First-principles data

crystal  symmetry  system  functional  remark  result
Na$_3$Sc$_3$ZrS$_8$  R$\bar{3}$m  -  HSE06  -  calculated energy gap 2.41 eV
C$_4$H$_{10}$BaN$_8$O$_6$  P$\bar{1}$  -  r²SCAN+rVV10  -  shear modulus G 9.8 GPa; modulus of elasticity in tension 26.1 GPa; Poisson ratio 0.33; ρ$_{calc}$ 2.36 g/cm^3; bulk modulus under hydrostatic loading 21.1 GPa; elastic anisotropy index Aᵁ 7.0
Sr$_3$AlAs$_3$  Cmce  As 3d level, reference: arsenic, in space group 166  r2SCAN  -  binding energy with respect to the top of the valence band 39.37 eV; binding energy shift ΔE$_B$ -2.33 eV; core-level shift in the initial-state approximation -2.81 eV; core-level shift due to final-state effects 0.48 eV
BaPt(SO$_4$)$_2$  C2/m  hole transport  HSE06+SOC  The holes are so heavy that they may hop rather than move in bands, which the calculation assumes  Seebeck coefficient S at T = 600 K and doping concentration 1e+18 cm⁻³ 781 μV K⁻¹; Seebeck coefficient S at T = 600 K and doping concentration 1e+19 cm⁻³ 582 μV K⁻¹; Seebeck coefficient S at T = 600 K and doping concentration 1e+20 cm⁻³ 383 μV K⁻¹; Seebeck coefficient S at T = 600 K and doping concentration 1e+21 cm⁻³ 179 μV K⁻¹